Computed values

1. O8W2Zr [#12]: r2SCAN+rVV10 κL along a at 300 K (BTE, r2SCAN) 4.08 W/(m K), component of the lattice thermal conductivity tensor along b at 300 K (DFT-r2SCAN, BTE) 4.23 W/(m K), κph ∥ c (300 K, BTE, r2SCAN) 2.03 W/(m K), Λ at κ_cum/κL = 0.5 (r2SCAN phonon BTE, 300 K) 16.5 nm, isotopically pure average lattice thermal conductivity at 300 K (r2SCAN, BTE) 3.49 W/(m K), Γ_4ph/Γ_total of heat-carrying phonons at 300 K (r2SCAN, BTE) 13.7 % [experiment: O8W2Zr (P213): thermal conductivity 0.8 W/(m K) (298 K)]
2. ZnTeO4 [P2/c]: r²SCAN κL along a at 300 K (BTE, r2SCAN) 6.33 W/(m K), component of the lattice thermal conductivity tensor along b at 300 K (DFT-r2SCAN, BTE) 5.39 W/(m K), κph ∥ c (300 K, BTE, r2SCAN) 6.96 W/(m K), Λ at κ_cum/κL = 0.5 (r2SCAN phonon BTE, 300 K) 29.2 nm, isotopically pure average lattice thermal conductivity at 300 K (r2SCAN, BTE) 6.36 W/(m K), Γ_4ph/Γ_total of heat-carrying phonons at 300 K (r2SCAN, BTE) 9.3 %